{"formula": "CuMg30NiO32", "sg": "P4/mmm", "xc": "r²SCAN+U", "local magnetic moment on Cu [μB]": 0.69, "local magnetic moment on Ni [μB]": 1.66}
{"formula": "rhombohedral Cs3RbPb5PoC4O12F4", "sg": "R3m, #160", "xc": "PBE0", "theoretical minimum direct band gap [eV]": 3.14, "calculated density [g/cc]": 5.56}
{"formula": "Y2ZnC", "sg": "P63/mmc", "xc": "DFT (r2SCAN)", "mean Y Bader volume [Å³]": 16.2, "mean Zn Bader volume [Å³]": 31.9, "mean C Bader volume [Å³]": 20.3}
{"formula": "beta-Ag2Te", "xc": "r²SCAN + spin-orbit coupling", "remark": "The undoped crystal's own electrons and holes change the coefficient by 10 μV/K or more up to 10²⁰ per cm³ at 300 K, up to 10²⁰ at 600 K and up to 10²⁰ at 900 K, and the second set's often at heavier doping and lower temperature too. Those values hang on the overlap, and on giving electrons and holes the same relaxation time. r2SCAN can close a real gap. HSE06 gives these bands a gap of 0.03 eV", "intrinsic electrical conductivity in the most conductive direction divided by the relaxation time at 300 K [×10¹⁸ per Ω m s]": 5.4, "intrinsic electrical conductivity in the most conductive direction divided by the relaxation time at 600 K [×10¹⁸ per Ω m s]": 9.3, "intrinsic electrical conductivity in the most conductive direction divided by the relaxation time at 900 K [×10¹⁸ per Ω m s]": 14, "second-largest eigenvalue of the σ/τ tensor at zero doping and 300 K [×10¹⁸ per Ω m s]": 2.2, "second-largest eigenvalue of the σ/τ tensor at zero doping and 600 K [×10¹⁸ per Ω m s]": 4.7, "second-largest eigenvalue of the σ/τ tensor at zero doping and 900 K [×10¹⁸ per Ω m s]": 7.6}